Computed values

monoclinic Mn$_{3}$O$_{2}$F$_{4}$ (C2); r2SCAN+U; energy above hull: 49 meV/atom; states at Fermi level: 0.16 per eV per atom; unenhanced Sommerfeld coefficient: 3.42 mJ/(mol K²); density: 4.29 g/cm³
orthorhombic TiSnBi (Fddd); r2SCAN; energy above hull: 81 meV/atom; cohesive energy: 3.57 eV/atom; states at Fermi level: 0.55 per eV per atom; unenhanced Sommerfeld coefficient: 3.87 mJ/(mol K²); density: 8.96 g/cm³; formation energy with spin-orbit coupling: -0.140 eV/atom
Y2Ni6SiB (R-3m); r2SCAN; energy above hull: 55 meV/atom; cohesive energy: 5.21 eV/atom; states at Fermi level: 0.70 per eV per atom; unenhanced Sommerfeld coefficient: 16.6 mJ/(mol K²); density: 6.85 g/cm³
orthorhombic Ca$_{5}$Ni (Pnma); r2SCAN; energy above hull: 30 meV/atom; cohesive energy: 2.52 eV/atom; states at Fermi level: 0.80 per eV per atom; unenhanced Sommerfeld coefficient: 11.28 mJ/(mol K²); density: 2.07 g/cm³
rhombohedral WCr$_{7}$ (R$\bar{3}$m); r2SCAN; energy above hull: 76 meV/atom; cohesive energy: 3.97 eV/atom; states at Fermi level: 0.14 per eV per atom; unenhanced Sommerfeld coefficient: 2.64 mJ/(mol K²); density: 8.56 g/cm³; formation energy with spin-orbit coupling: 0.080 eV/atom
orthorhombic ScCu$_{6}$Al$_{6}$ (Immm); r2SCAN; energy above hull: 0.0 meV/atom; cohesive energy: 4.14 eV/atom; states at Fermi level: 0.24 per eV per atom; unenhanced Sommerfeld coefficient: 7.4 mJ/(mol K²); density: 5.43 g/cm³
orthorhombic Sr$_{3}$YB$_{24}$ (Pmmm); r2SCAN; energy above hull: 0.0 meV/atom; cohesive energy: 6.16 eV/atom; states at Fermi level: 0.05 per eV per atom; unenhanced Sommerfeld coefficient: 3.1 mJ/(mol K²); density: 3.53 g/cm³
Tm3Fe2Ge3 (Cmcm); r2SCAN; energy above hull: 50 meV/atom; states at Fermi level: 0.46 per eV per atom; unenhanced Sommerfeld coefficient: 8.64 mJ/(mol K²); density: 9.22 g/cm³; net moment without 4f moments: 0.37 μB per formula unit
Ca3PtGa3Ge2 (P-62m); r2SCAN; energy above hull: 0.0 meV/atom; cohesive energy: 3.89 eV/atom; states at Fermi level: 0.26 per eV per atom; unenhanced Sommerfeld coefficient: 5.49 mJ/(mol K²); density: 6.14 g/cm³; formation energy with spin-orbit coupling: -0.753 eV/atom
hexagonal Sr$_{3}$RhIn$_{3}$Ge$_{2}$ (P$\bar{6}$2m); r2SCAN; energy above hull: 99 meV/atom; cohesive energy: 3.47 eV/atom; states at Fermi level: 0.68 per eV per atom; unenhanced Sommerfeld coefficient: 14.49 mJ/(mol K²); density: 6.28 g/cm³
orthorhombic Ca$_{5}$P$_{9}$ (Fdd2); r2SCAN; energy above hull: 99 meV/atom; cohesive energy: 3.84 eV/atom; states at Fermi level: 0.31 per eV per atom; unenhanced Sommerfeld coefficient: 10.2 mJ/(mol K²); density: 2.61 g/cm³
tetragonal LaAu$_{2}$Al$_{4}$Ge (P4/nmm); r2SCAN; energy above hull: 0.0 meV/atom; cohesive energy: 4.30 eV/atom; states at Fermi level: 0.19 per eV per atom; unenhanced Sommerfeld coefficient: 3.60 mJ/(mol K²); density: 7.59 g/cm³; formation energy with spin-orbit coupling: -0.708 eV/atom
Sc2CuAl9 (P4/mmm); r2SCAN; energy above hull: 73 meV/atom; cohesive energy: 3.99 eV/atom; states at Fermi level: 0.33 per eV per atom; unenhanced Sommerfeld coefficient: 9.2 mJ/(mol K²); density: 3.36 g/cm³
trigonal ordered NbSe$_{1.5}$S$_{0.5}$ (P3m1); r2SCAN+rVV10; energy above hull: 8 meV/atom; cohesive energy: 5.18 eV/atom; states at Fermi level: 0.40 per eV per atom; unenhanced Sommerfeld coefficient: 2.79 mJ/(mol K²); density: 5.82 g/cm³
tetragonal MgMnGe (P4/nmm); r2SCAN; energy above hull: 0.0 meV/atom; cohesive energy: 3.24 eV/atom; states at Fermi level: 0.29 per eV per atom; unenhanced Sommerfeld coefficient: 2.01 mJ/(mol K²); density: 4.79 g/cm³
Mn21Si2C6 (R3); r2SCAN; energy above hull: 139 meV/atom; cohesive energy: 4.23 eV/atom; states at Fermi level: 0.52 per eV per atom; unenhanced Sommerfeld coefficient: 35.4 mJ/(mol K²); density: 7.05 g/cm³